DFT results

formula; space group; theory; result
Na3Cu(CO3)(PO4); P21/m; r²SCAN shifted to the HSE06 gap; "direct absorption onset at α = 1 μm⁻¹ 4.15 eV; computed absorption threshold measured from the band-gap energy 0.07 eV; direct absorption onset at α = 10 μm⁻¹ 4.58 eV; direct optical absorption coefficient α at λ = 589 nm 0.00 per μm; maximum theoretical PV efficiency for a 0.5-micrometer-thick absorber (direct absorption only) 0.0 %"
Sr6IrCu; C2/m; r²SCAN+rVV10; "interband ε2 at 0.5 eV 44; interband ε2 at 0.75 eV 32; interband ε2 at 1 eV 24; interband ε2 at 1.25 eV 21; interband ε2 at 1.5 eV 15; interband ε2 at 2 eV 8.5"